| Crystal | Symmetry | Method | Result |
|---|---|---|---|
| hexagonal Ag$_{3}$Au | P$\bar{6}$m2 | rSCAN | volume of the conventional unit cell (4 atoms) 69.84 Å³; volume per atom 17.46 Å³ |
| tetragonal PdMoNb | P4/nmm | r²SCAN | unit cell volume 97.14 Å³; number of atoms in the cell 6 |
| orthorhombic WCu$_{2}$S$_{2}$Se$_{2}$ | Fmm2 | MACE-MPA-0+D3(BJ) (machine-learned potential) | unit cell volume 618.2 Å³; number of atoms in the cell 28 |
| tetragonal Al$_{2}$AgMn | P4/mmm | PBEsol | unit-cell volume 57.06 Å³; number of formula units Z 1 |
| orthorhombic AgW$_{2}$ | Fmmm | PBE | cell volume (12 atoms) 199.5 Å³; volume per atom 16.62 Å³ |
| kotulskite (palladium monotelluride) | P6$_{3}$/mmc | PET-OMat-S (machine-learned potential) | volume of the conventional unit cell (4 atoms) 88.17 Å³ |
| rhombohedral ordered PbGe$_{0.75}$Sn$_{0.25}$ | R3m | vdW-DF3-opt1 | unit cell volume (hexagonal axes, 24 atoms) 799.1 Å³; volume per atom 33.29 Å³ |
| tetragonal ordered Cd$_{0.75}$Zn$_{0.25}$Se | I$\bar{4}$2m | HSE06 | cell volume 438.5 Å³; number of atoms in the cell 16 |